Within r2SCAN+rVV10, P213 CoSi(100) on I4/mmm TaNi2(001) is found to have a work of separation W_sep of 4.49 J/m², a minimum interfacial distance of 2.29 Å and a contact potential of -0.58 eV.

HfZrTi [P6_3/mmc, #194] was studied in r²SCAN, where its density of states at the Fermi level equals 0.74 per eV per atom.

A neutral Mn vacancy (V_Mn) (14-fold site) in Mn3Ga4 [R-3m, #166] (28-atom cell) was studied in PBEsol+DMFT, where its long-time d-shell moment in the paramagnet (maximum over sites) equals 2.582 μ_B and its max. instantaneous d moment equals 2.990 μ_B.

VCoPt3 [C2/c] was studied in r²SCAN, where its V 3d PDOS per atom integrated over occupied states equals 3.8, its V 3d-band center vs. E_F (occupied states) equals -2.27 eV, its Co 3d PDOS per atom integrated over occupied states equals 7.6, its Co 3d-band center vs. E_F (occupied states) equals -2.79 eV, its Pt 5d PDOS per atom integrated over occupied states equals 8.9 and its Pt 5d-band center vs. E_F (occupied states) equals -3.94 eV.

the ScCu2Ga/Ga2AsSb(001) interface was studied in r²SCAN, where its interface energy equals 0.04 J/m².

NbPt2Cu [P4/mmm, #123] was studied in r²SCAN, where its (V_xx − V_yy)/V_zz at the Nb site equals 0.00, its copper electric field gradient (V_zz) equals 0.59 ×10²¹ V/m² and its (V_xx − V_yy)/V_zz at the Cu site equals 0.00.

Electrons in ScNbNi2Sn2 [R3m] was studied in HSE06 + SOC, where its peak τ-scaled power factor σS²/τ at 300 K equals 18 ×10¹⁰ W/(m K² s), its peak τ-scaled power factor σS²/τ at 600 K equals 43 ×10¹⁰ W/(m K² s) and its peak τ-scaled power factor σS²/τ at 900 K equals 67 ×10¹⁰ W/(m K² s).

Within r²SCAN, ordered Cd0.5Zn1.5As2O7 [P2_1, #4] is found to have an incompressibility of 103 GPa.

Within r²SCAN, Hf2Pd3Cu [P4mm, #99] is found to have a density of states at the Fermi level of 0.30 per eV per atom.

The (001) surface of Sc3Se [Cmcm] (4.2 Å film) was studied in r²SCAN, where its electron work function equals 3.1 eV.

ZnZrO3 [R-3c, #167] was studied in r²SCAN, where its B/G equals 2.39, its P-wave velocity V_P equals 7.32 km s⁻¹, its shear wave velocity equals 3.80 km s⁻¹, its average sound speed v_avg equals 4.25 km s⁻¹, its Debye temperature T_D equals 552 K and its κ_min equals 1.6 W/mK.

La4ZrN5 [I4, #79] was studied in r²SCAN, where its incompressibility equals 127 GPa.

Within r²SCAN, La2Rh3AgSb4 [P-4m2, #115] is found to have a density of states at the Fermi level of 0.42 per eV per atom.

A C–Zn defect pair (C_O–Zn_In) in bixbyite In2O3 was studied in HSE06 (remark: C_O–Zn_In(+5) may not be converged), where its μ_spin(q = +5) equals 0 μ_B.

Within HSE06, a Ge–H defect pair (Ge_C–H_i) in C [Fd-3m, #227] is found to have a pair binding energy (E_F at the VBM, positive means attraction) of 0.27 eV and a pair binding energy (E_F at the CBM, positive means attraction) of -0.32 eV.

Ge2SiSe4 [P2_1/c, #14] was studied in HSE06, where its computed band-gap energy equals 2.0 eV.

Within r2SCAN+U and HSE06, MgCoFe4O8 [R3m] is found to have a maximum longitudinal piezoelectric modulus e of 0.20 C/m2, an effective d_33 along the optimum direction of 0.9 pC/N, a largest shear component of the piezoelectric strain tensor of 1.8 pC/N, a magnitude of the hydrostatic piezoelectric strain constant of 0.4 pC/N, a longitudinal piezoelectric g constant maximised over direction of 8.4 mV m/N and a highest thickness coupling coefficient k_t² of 0.1 %.

Pb2SiSe4 [P2_1/c, #14] was studied in r2SCAN+rVV10, where its average volume of lead atoms by Bader partitioning equals 26.6 Å³, its average volume of silicon atoms by Bader partitioning equals 8.0 Å³ and its average volume of selenium atoms by Bader partitioning equals 34.4 Å³.

Within HSE06, LaZrNbO6 [P-31c] (remark: doubtful) is found to have a directionally averaged hole effective mass (harmonic mean) of 1.780 m0.

Sc3RhIr2Sn3 [P-62m, #189] was studied in r²SCAN, where its interband part of Im ε(ω) at a photon energy of 3 eV equals 18 and its interband part of Im ε(ω) at a photon energy of 5 eV equals 11.

Within r²SCAN, CrRh3Zn2 [Cmmm] is found to have a shear modulus G of 89.1 GPa, a Young's modulus of elasticity of 233 GPa, a Poisson's ratio of 0.31, a mass per unit volume of 10.2 g cm⁻³, a bulk modulus under hydrostatic loading of 201 GPa and a universal anisotropy index A^U of 0.93.

Within r²SCAN, YAuO3 [Pbcm, #57] is found to have a CBM effective mass of 2.30 m0.

Within r2SCAN+rVV10 with HSE06 band edges, CuAl2(110) deposited on BaCu2Se2(001) (remark: this method failed a lab check: a barrier's change between two metals on one substrate) is found to have an n-type Schottky barrier of 1.19 eV and a p-type Schottky barrier of 0.50 eV.

Ti2Ru5SiB2 [P4/mbm, #127] was studied in r²SCAN, where its density of states at the Fermi level equals 0.44 per eV per atom.